Simulation summary

r2SCAN run on SnGe2S6 (space group C2) finished: volume of the unit cell = 446.5 Å³, number of formula units Z = 2
PET-OMat-S (machine-learned potential) run on Hg2Sn (space group Fm-3m) finished: volume of the unit cell = 360.1 Å³, number of atoms in the cell = 12
PET-OMat-S (machine-learned potential) run on SrAuIn (space group Pnma) finished: volume of the unit cell (Z = 4) = 324.4 Å³, volume per atom = 27.03 Å³
PBE run on Heusler YAu2In (space group Fm-3m) finished: volume of the unit cell (Z = 4) = 344.0 Å³, volume per atom = 21.50 Å³
r2SCAN+rVV10 run on Ti2TaSb (space group Ama2) finished: volume of the unit cell (Z = 4) = 284.3 Å³
PET-MAD-S 1.6+D3(BJ) (machine-learned potential) run on lithium nitrate (space group R3m) finished: volume of the unit cell (hexagonal axes, 15 atoms) = 161.2 Å³
PBEsol run on CrFeCoPb (space group F-43m) finished: volume of the unit cell (Z = 4) = 215.1 Å³
SOGGA11 run on ReGaSi (space group P4/nmm) finished: volume of the unit cell (6 atoms) = 85.66 Å³
AM05 run on fluorite-type AuGa2 finished: volume of the unit cell (Z = 4) = 224.8 Å³
PBE run on B2 ScAg (space group Pm-3m) finished: volume of the unit cell = 40.64 Å³, number of formula units Z = 1, volume per atom = 20.32 Å³
PBEsol run on Sr2LaIr6Si6 (space group Fmmm) (remark: doubtful: it relaxed to a cell whose proportions differ from the given one's by over 8%) finished: volume of the unit cell (60 atoms) = 1040 Å³
PBEsol run on LiAg5Pb2 (space group Pm) finished: volume of the unit cell (Z = 1) = 149.9 Å³, volume per atom = 18.74 Å³
r2SCAN run on NiO (space group R-3m) finished: volume of the unit cell (hexagonal axes, Z = 3) = 54.10 Å³
PBEsol run on VZrCN (space group R-3m) finished: volume of the unit cell (hexagonal axes, 24 atoms) = 249.5 Å³
EAM (force field) run on AgCu6 (space group R-3) finished: volume of the unit cell (hexagonal axes, Z = 3) = 266.9 Å³, volume per atom = 12.71 Å³
PBE run on Ni2MnGa (space group Fm-3m) finished: volume of the unit cell = 196.0 Å³, number of formula units Z = 4
r2SCAN run on LiSi5BO12 (space group C2221) finished: volume of the unit cell = 2950 Å³, number of formula units Z = 8, volume per atom = 19.41 Å³
PET-OMat-S (machine-learned potential) run on CSi2 (space group Imma) finished: volume of the unit cell = 150.3 Å³, number of atoms in the cell = 12
PBEsol run on Sc4YN5 (space group C2/m) finished: volume of the unit cell (Z = 2) = 235.8 Å³
r2SCAN run on Al2Ge2O7 (space group P21/c) finished: volume of the unit cell = 249.9 Å³, number of formula units Z = 2
PET-OMat-S (machine-learned potential) run on Pb2SSe (space group R-3m) finished: volume of the unit cell (hexagonal axes) = 342.2 Å³, number of formula units Z = 3
MS1 run on Ga4As3Sb (space group P-4m2) finished: volume of the unit cell (8 atoms) = 196.8 Å³
r2SCAN+SOC run on La3Zn2Ga (space group P4/mmm) finished: volume of the unit cell = 159.7 Å³, number of atoms in the cell = 6
r2SCAN run on Sn5S3Te2 (space group C2/m) finished: volume of the unit cell = 555.0 Å³, number of atoms in the cell = 20